compound, symmetry, theory, result
Na2B2S7, No. 15, r²SCAN, formation energy relative to the convex hull 1 meV/atom; cohesive energy 3.87 eV/atom; density ρ 2.20 g/cm3
Li4RhHfO6, No. 5, r²SCAN, formation energy relative to the convex hull 29 meV/atom; cohesive energy 5.20 eV/atom; density ρ 5.94 g/cm3; formation enthalpy with spin-orbit coupling -2.268 eV/atom